orthorhombic YNaGeO4 (space group No. 62) by r2SCAN => distance to the convex hull 0.0 meV atom⁻¹, cohesive energy 5.61 eV atom⁻¹, mass density 4.27 g cm⁻³ [experiment: YNaGeO4 (γ-Ca2SiO4 type, Pna21): density 4.15 g/cm³ (single crystal, X-ray density, X-ray diffraction)]
monoclinic InScMnSe3 (space group No. 11) by r2SCAN => average spin moment ms per Mn site including the moments it induces 4.79 μ_B